DFT results

LDA predicts that YCrFeCoC (Pmmm) has a DOS near E$_{F}$ (about ±0.2 eV) of 0.956 states/eV per atom, a spin polarization ratio near the Fermi energy of -8.95 % and a maximum site-projected spin moment of 1.080 μB. r²SCAN predicts that Zr5Ru4Co (P4/mmm) (at 3 GPa) (remark: doubtful) has a DOS near E$_{F}$ (about ±0.2 eV) of 0.413 states/eV per atom.